DFT results

C24H22N8O8Zn [P-1] | HSE06 | computed E_g: 3.1 eV